Computed values

ZnSn0.125Si0.875P2 (I-42d, tetragonal), random solid solution / HSE06 / theoretical band gap in the presence of spin-orbit coupling: 1.94 eV